Cd2SiO4 in Pnma; HSE06, of the electrons alone, at long wavelengths; birefringence 0.037; index of refraction 1.811; vs expt.: Cd2SiO4 (Fddd): size of the birefringence 0.014 (at 589 nm)
NiCr5S8 in P2/m, No. 10; r2SCAN; stiffness matrix element C11 156 GPa; stiffness matrix element C12 49.9 GPa; stiffness matrix element C13 46.6 GPa; stiffness matrix element C22 172 GPa; stiffness matrix element C23 46.3 GPa; stiffness matrix element C33 133 GPa
Pm-3m HoMg(100) on Pnma NiGe(001); r2SCAN+rVV10; W_sep 3.20 J/m^2; shortest interatomic distance across the interface 2.63 angstrom; ΔΦ (HoMg relative to NiGe) -1.56 eV
Ba2WO3F4 in Cc, No. 9; r2SCAN (remark: signs depend on the cell's orientation); ionic contribution to the Pockels coefficient r33 6.32 pm/V; ionic contribution to the Pockels coefficient r23 3.94 pm/V; ionic contribution to the Pockels coefficient r31 -3.28 pm/V; ionic contribution to the Pockels coefficient r21 -3.01 pm/V; ionic contribution to the Pockels coefficient r53 -1.77 pm/V; ionic contribution to the Pockels coefficient r42 1.43 pm/V
Tb3ONSe2 in C2/m, No. 12; r2SCAN; stiffness matrix element C46 8.0 GPa
TiSi(001) on BeTe(110); r2SCAN+rVV10 (remark: this method failed a lab check: work of separation); W_sep 0.65 J/m^2
AgZnRhF6 in P-31c, No. 163, temperature: 300 K; r2SCAN; lattice thermal conductivity along the a axis 2.1 W/(m K); b-direction phonon thermal conductivity kph 2.1 W/(m K); lattice thermal conductivity along the c axis 0.97 W/(m K)
YVO2(SeO3)2 in Aem2, electrons; HSE06+SOC; max. power factor/τ (T = 300 K) 18 ×10¹⁰ W/(m K² s); max. power factor/τ (T = 600 K) 25 ×10¹⁰ W/(m K² s); max. power factor/τ (T = 900 K) 30 ×10¹⁰ W/(m K² s)
TiO(20-1) on cubic CsPbBr3(100); r2SCAN+rVV10; shortest interatomic distance across the interface 2.53 angstrom; interfacial dipole -1.39 eV
Sc5Te in Cm; r2SCAN; nearest-neighbour Sc–Te distance 3.04 angstrom; smallest scandium–scandium separation d_min 3.07 angstrom
Cr(100) on BaAgP(10-10); r2SCAN+rVV10 (remark: this method failed a lab check: work of separation); W_sep 1.87 J/m^2
Cd3ZnTe4 in I-42m, No. 121, interstitial cadmium (Cd_i); r2SCAN, against HSE06's band edges; donor depth below Ec 0.27 eV; ionisation energy of the defect's deepest level with respect to the closer band edge 0.41 eV
half-Heusler TiCoSb in F-43m; PBE+D3; atomic volume 16.4 Å³/atom
cubic double perovskite Sr2AlTaO6, [001] axis strained by +2.4%, remaining dimensions unchanged; PBEsol (remark: without LO-TO splitting); top zone-centre optical mode 835 cm^-1
Ca5FeSi6O18 in P-1; r2SCAN+U; stiffness matrix element C11 228 GPa; stiffness matrix element C12 76.6 GPa; stiffness matrix element C13 54.7 GPa; stiffness matrix element C22 172 GPa; stiffness matrix element C23 59.6 GPa; stiffness matrix element C33 180 GPa
Ti4IrPt in P4/mmm; HSE06; density of electronic states g(E) within roughly 0.2 eV on either side of the Fermi level 0.397 states/eV per atom; Voigt–Reuss–Hill shear modulus 97.90 GPa; Hill-averaged Young's modulus 251.0 GPa; c11 323.9 GPa; c12 127.2 GPa; c13 148.3 GPa
PuRu2Si2 in I4/mmm, No. 139, substitutional hafnium on the plutonium site (HfPu), 1 out of 5; PBEsol; density of electronic states g(E) within roughly 0.4 eV on either side of the Fermi level 1.472 states/eV per atom; spin polarisation near the Fermi level 63.23 %; cell spin magnetic moment 19.94 μ_B; largest local spin magnetic moment μ_spin 4.775 μ_B
MoCrPt14 in P4/mmm, No. 123; r2SCAN; nearest-neighbour Cr–Pt distance 2.73 angstrom; nearest-neighbour Mo–Pt distance 2.73 angstrom; smallest platinum–platinum separation d_min 2.73 angstrom
TaNi8 in I4/mmm, No. 139; r2SCAN; stiffness matrix element C11 375 GPa; stiffness matrix element C12 114 GPa; stiffness matrix element C13 192 GPa; stiffness matrix element C33 306 GPa; stiffness matrix element C44 138 GPa; stiffness matrix element C66 59.2 GPa
Fe5CoSi2 in P-4m2; r2SCAN; modulus of rigidity 82.7 GPa; E 216 GPa; Poisson's coefficient ν 0.31; D_calc 7.44 g/cc; inverse volume compressibility 187 GPa; AU 2.9
BaAl2Po4 in I422, No. 97; PBEsol; ΔEf -0.60 eV per atom
NaCu4S4 in P-3m1, No. 164; r2SCAN; ε″ (interband, 3 eV) 4.9; ε″ (interband, 5 eV) 7.4
Ag2HgF4 in Imma, No. 74; r2SCAN; ΔE_hull 68 meV/atom; atomization energy per atom 2.67 eV per atom; D_calc 7.03 g/cc; heat of formation with spin-orbit effects included -1.275 eV per atom
Ti6C2N in P42/mnm, No. 136; r2SCAN; ΔVZP/V_static 0.61 % of volume; average atomic volume at 300 K 12.94 Å³/atom; ρ(300 K) 4.64 g/cc; static bulk modulus B0 201 GPa; bulk modulus at 0 K 196 GPa; bulk modulus at 300 K 195 GPa